Computed values

r2SCAN meta-GGA predicts that SrCu2In5 (Immm) has a L* of 88, an a* coordinate in CIELAB color space of -1, a CIELAB b* (+ yellow, − blue) of 4 and a CIELAB chroma C* of 4.

r²SCAN with HSE06's shift gives glassy AlSiBOxNy (Al:Si:B = 80:12:8, O:N = 73:27) (remark: a learned potential made the glass) a theoretical Tauc optical gap of 5.060 eV and a refractive index at 633 nm of 1.772.

vdW-DF2 gives the (11-20) facet of layered LiRhO2 (6.1 Å slab) a theoretical bandgap energy of 0.0 eV.

r²SCAN+rVV10 predicts that LaAsP (P21/c) has a formation energy from the elements of -1.2 eV atom⁻¹.

MACE-MPA-0 (machine-learned potential) gives Sc4Co2NiZn (R-3m, rhombohedral) a lowest Γ-point phonon frequency excluding acoustic modes (imaginary reported as negative) of 91.33 cm^-1.

PBEsol+DMFT at 600 K with a fixed double counting gives CsV2CTe2 (P4/mmm, tetragonal) (double counting: fixed, bands: pbesol, kelvin: 600) a smaller of the magnetic-ion shares of the valence and conduction band edge states in DMFT, taken as 0 when no gap exists or a wide band sets it of 0.00 %.

r2SCAN meta-GGA gives Y3Ru4Ga4 (I-43m, cubic) a Re εr at 633 nm wavelength of 1.6 and an imaginary part of the dielectric constant at a wavelength of 633 nm of 14.

r2SCAN meta-GGA predicts that V4SnC2Se (P-6m2) has a DOS(EF) (with SOC) of 0.53 per eV per atom.

r2SCAN meta-GGA predicts that NaY(PO4)F (C2/m, monoclinic) has a one-dimensional r.m.s. amplitude of vibration of sodium atoms at 0 K of 0.075 angstrom, a one-dimensional r.m.s. amplitude of vibration of yttrium atoms at 0 K of 0.034 angstrom, a one-dimensional r.m.s. amplitude of vibration of phosphorus atoms at 0 K of 0.039 angstrom, a one-dimensional r.m.s. amplitude of vibration of oxygen atoms at 0 K of 0.060 angstrom and a one-dimensional r.m.s. amplitude of vibration of fluorine atoms at 0 K of 0.063 angstrom.

HSEsol gives HfMo2Si6 (C222, orthorhombic) a theoretical bandgap energy of 0.0 eV.

r²SCAN+rVV10 predicts that BaIn2Te2S2 (C2, monoclinic) has a theoretical bandgap energy of 2.1 eV.

r2SCAN meta-GGA gives FeCu2Zn (P4mm, tetragonal) a ⟨ε2^inter⟩ (800–2500 nm) of 35.

r²SCAN+rVV10 predicts that brannerite-type CdV2O6 (C2/m) has an ε_STH − ε_VBM of 0.64 eV and a stabilisation energy of the self-trapped hole relative to the delocalised hole of 0.079 eV.

r²SCAN+rVV10 with HSE06 band edges predicts that N on the Se site (NSe) in AgCd2InSe4 (I-42m, tetragonal) (at the allowed chemical potentials that minimize its formation energy) (remark: further charges may be stable) has a defect formation energy ΔHD,q (q = +2, EF = EV) of 4.65 eV, a defect formation energy ΔHD,q (q = +1, EF = EV) of 4.72 eV, a defect formation energy ΔHD,q (q = 0, EF = EV) of 4.01 eV and a defect formation energy ΔHD,q (q = -1, EF = EV) of 4.31 eV.

r2SCAN meta-GGA predicts that SrY2Al9 (R-3m) has a number of electrons in occupied 4d states per Y atom of 2.2, an occupied Y 4d band centre relative to EF of -2.04 eV, a number of electrons in occupied 3p states per Al atom of 2.2 and an occupied Al 3p band centre relative to EF of -3.54 eV.

r²SCAN+rVV10 predicts that glassy Al0.54Y0.32Sr0.14O1.43 (remark: a learned potential made the glass) has an electronic dielectric constant of 3.14 and a static permittivity εs of 11.6.

r²SCANh predicts that BiMoN3 (Pmc21, orthorhombic) has a theoretical Eg (direct) of 1.745 eV.

r2SCAN meta-GGA predicts that Sc6Ir2In (Immm, orthorhombic) has a theoretical bandgap energy of 0.0 eV.

r2SCAN meta-GGA predicts that chalcopyrite-type zinc tin antimonide has a cell parameter a of 6.312 angstrom and a c-axis length of 12.67 angstrom. In experiments on it, a = 6.273, c = 12.546 Å (chalcopyrite, 298 K).

r2SCAN meta-GGA gives Sr2CaSi6 (P6/mmm, hexagonal) a daylight transmission at 10 nm thickness of 68 %, a hyperbolic spectral bandwidth Δ(ħω) of 0.00 eV and a ⟨ε2^inter⟩ (800–2500 nm) of 31.

r2SCAN meta-GGA gives Ca3NiP4 (Immm) a density of states at the Fermi level of 0.23 per eV per atom.

r2SCAN meta-GGA gives Zn4O3S (I-42m) (at 8 GPa) a change in cell volume of -5.453 %.

r2SCAN meta-GGA gives melilite-type Sr2ZnGe2OS6 a no of 2.096 and a refractive index for light polarized along the c axis of 2.164.

r2SCAN meta-GGA gives Zr3PdPt2ZnAl2 (Amm2, orthorhombic) (remark: metallic, and in good metals electrons carry most of the heat) a bulk/shear modulus ratio of 3.30, a longitudinal elastic wave velocity (vl) of 4.86 km/s, a shear sound velocity of 2.26 km/s, a mean sound speed of 2.54 km/s, a θD of 291 K and a minimal lattice thermal conductivity (k_min) of 0.77 W/(m·K).